Simulation summary

Q: What does PBE0-1/3 give for MgInAlTe₄ (magnesium indium aluminum telluride) (space group No. 82) (under uniaxial strain of -2% in the [100] direction)?
A: The calculated band gap is 3.3 eV.

Q: What does r²SCAN give for Cd2PaVO6 (space group R3)?
A: The calculated band gap is 0.5 eV.